First-principles data

[DFT-r2SCAN] Hg2ZnCd3Se6 (P1, No. 1): cell volume V (Z = 1) = 335.2 Å³, volume per atom = 27.93 Å³
[LDA+U] α-PtO2 (P-3m1) (remark: doubtful: it relaxed to a cell whose proportions differ from the given one's by over 8%): cell volume V = 32.26 Å³, number of formula units Z = 1
[rev-vdW-DF2] ScInTe3 (Cmc21): cell volume V = 634.4 Å³, number of atoms in the cell = 20, volume per atom = 31.72 Å³
[DFT (LDA)] Nb2O5 (I4/mmm, No. 139): cell volume V = 258.8 Å³, number of formula units Z = 2
[r2SCAN+rVV10] ZnBeGe2N4 (Pc, No. 7): cell volume V (16 atoms) = 162.9 Å³
[PET-OMat-S+D3(BJ) (machine-learned potential)] tetragonal CsSrCl3: cell volume V = 352.0 Å³, number of atoms in the cell = 10
[DFT-PBEsol] MoGe (Pm-3m): cell volume V = 29.57 Å³, number of atoms in the cell = 2
[BEEF-vdW] Co2FeSi (P42/mmc): cell volume V = 178.3 Å³, number of formula units Z = 4, volume per atom = 11.15 Å³
[DFT-r2SCAN] CsRbTe (F-43m, No. 216): cell volume V (Z = 4) = 677.8 Å³
[r2SCAN+rVV10] VSi2I6 (C2/m, No. 12): cell volume V (Z = 2) = 602.6 Å³, volume per atom = 33.48 Å³
[optB88-vdW] L12 AgPt3 (Pm-3m): cell volume V = 64.68 Å³, number of formula units Z = 1, volume per atom = 16.17 Å³
[MS2] Ag2Ga (P-62m, No. 189): cell volume V (9 atoms) = 146.5 Å³
[DFT-r2SCAN] MgPdPt (P63/mmc, No. 194): cell volume V = 92.10 Å³, number of formula units Z = 2
[HSE06+D3] Sb4Se3S3 (Pmc21, No. 26): cell volume V = 481.6 Å³, number of formula units Z = 2, volume per atom = 24.08 Å³
[DFT-HSE06] Ta3W2 (C2/m, No. 12): cell volume V = 340.4 Å³, number of formula units Z = 4
[DFT-r2SCAN] HfZrRu (I4mm, No. 107): cell volume V = 112.6 Å³, number of atoms in the cell = 6